At the DFT-r2SCAN level, BO3Tb (#40) (remark: 4f levels left out) shows an E_hull of 90 meV per atom and a ρ_calc of 6.05 g/cm³.
According to r2SCAN shifted to the HSE06 gap, YAgSnS4 (Imma) has a refractive index along the a axis at 589 nm of 2.75, a nb(589 nm) of 2.79 and a refractive index n in the crystallographic c direction at λ = 589 nm of 2.81.